Q: What does r²SCAN give for Mn7Pd6Ge5 in P-62m?
A: The magnetic moment is 17.77 μB/formula unit.

Task: estimate the r²SCAN result for Ti6Al2C in Fm-3m, no. 225.
Answer: magnetic moment 2.29 μB per formula unit

Q: What does GGA-PBEsol give for Ti5Sn2Si in I4/mcm, no. 140?
A: The total magnetic moment is 0.00 μB/formula unit.

Task: estimate the r²SCAN result for PtAu2Al6 in Immm, no. 71.
Answer: magnetic moment per formula unit 0.00 μB

Q: What does PBE+U give for GdPdSn in Pnma, no. 62?
A: The total magnetic moment is 0.00 μB/formula unit.

Q: What does r2SCAN+rVV10 give for IrTeCl in P-3m1, no. 164?
A: The total spin moment per formula unit is 0.00 μB.

Q: What does r²SCAN give for TiFeNiZn in F-43m?
A: The magnetic moment is 0.00 μB per formula unit.

Q: What does BLYP give for MnAg3 in Pm-3m, no. 221 (remark: not the ground state)?
A: The magnetic moment per formula unit is 4.24 μB.

Task: estimate the PBEsol+U+SOC result for GdSn3 in P4/mmm.
Answer: magnetic moment 0.00 μB/formula unit

Q: What does GGA-PBEsol give for PdCoNiRhO6 in R3 (remark: another spin order may be lower)?
A: The total spin moment is 1.94 μB per formula unit.

Q: What does PBEsol+SOC give for MnCu3Te4 in P-43m, no. 215 (remark: other calculations of this phase find no net moment)?
A: The magnetic moment per formula unit is 2.25 μB.

Q: What does GGA-PBE give for MnNiP in Pnma, no. 62 (remark: other calculations of this phase find no net moment)?
A: The total spin moment is 2.19 μB/formula unit.

Task: estimate the r²SCAN result for Fe3Rh5 in Im-3m.
Answer: net magnetic moment 15.21 μB per formula unit

Q: What does HSE06 give for In2CuO4 in P4/ncc, no. 130 (remark: not the ground state)?
A: The magnetic moment per formula unit is 1.00 μB.

Task: estimate the HSE06+D3 result for MnRuO3(SO4) in P-1.
Answer: magnetic moment 4.0 μB/formula unit

Task: estimate the r²SCAN result for Ca5Rh9Si4 in P-6m2, no. 187.
Answer: net magnetic moment 0.00 μB/formula unit

Task: estimate the r²SCAN result for Mg15Hf15VRuB64 in P6/mmm, no. 191 (remark: the magnetic order is undecided).
Answer: magnetic moment 0.85 μB per formula unit

Task: estimate the r2SCAN0 result for YAlB2O6 in C2/c, no. 15.
Answer: total spin moment 0.00 μB/formula unit

Task: estimate the r²SCAN result for CsCdPO4 (cesium cadmium phosphate) in P-3, no. 147.
Answer: total magnetic moment 0.00 μB per formula unit

Q: What does r²SCAN give for Ca3GeO in Pnma, no. 62?
A: The net magnetic moment is 0.00 μB/formula unit.

Q: What does r²SCAN give for NaFe3O2N2 in P21, no. 4?
A: The magnetic moment is 0.00 μB per formula unit.

Q: What does GGA-PBE give for LuPt2B in P6222, no. 180?
A: The total spin moment is 0.00 μB/formula unit.

Q: What does r²SCAN give for Li9Cr2N7 in R3?
A: The magnetic moment is 0.00 μB per formula unit.

Q: What does r2SCAN+rVV10 give for TiZn4 in R-3m?
A: The net moment is 0.00 μB per formula unit.